| formula | symmetry | system | theory | remark | result |
|---|---|---|---|---|---|
| InS3Sb | Cmc2_1, orthorhombic | uniaxial [010] strain of +1.2% | r2SCAN+D3(BJ) | - | E_strain 0.375 meV atom⁻¹; σ (uniaxial, tension positive) 0.406 GPa |
| hafnium zirconium titanium selenide HfZrTiSe6 | Cm, monoclinic | uniaxial [100] strain of -1% | r2SCAN+D3(BJ) | - | E_strain 0.942 meV atom⁻¹; σ (uniaxial, tension positive) -1.169 GPa |
| orthorhombic BaO3Ti | - | sheared by +1.5% between the [010] and [001] axes | MACE-MPA-0 (machine-learned potential) | - | E_strain 0.157 meV atom⁻¹; stress in shear 0.254 GPa |
| CGeSi2 | I-42d, tetragonal | (001) biaxial strain, ε = -1.5% | PET-OMat-S (machine-learned potential) | - | E_strain 5.095 meV atom⁻¹; average in-plane stress (tensile positive) -3.658 GPa |
| As4Te3 | R-3m, rhombohedral | (0001) biaxial strain, ε = -1.6% | PET-OMAD-S (machine-learned potential) | doubtful: it relaxed to a cell whose proportions differ from the given one's by over 8% | E_strain 3.130 meV atom⁻¹; average in-plane stress (tensile positive) -1.225 GPa |
| W | Pm-3n, cubic | +1.5% (001) biaxial strain, out-of-plane dimension fixed | PET-OMat-S (machine-learned potential) | - | E_strain 15.68 meV atom⁻¹; average in-plane stress (tensile positive) 9.878 GPa |
| TiPtSi | F-43m | -0.5% biaxial strain in the (001) plane | PBEsol | - | E_strain 0.617 meV atom⁻¹; average in-plane stress (tensile positive) -1.098 GPa |
| Cd2HgSe3 | Cc | -0.75% biaxial strain in the (001) plane | PBEsol | - | E_strain 0.791 meV atom⁻¹; average in-plane stress (tensile positive) -0.613 GPa |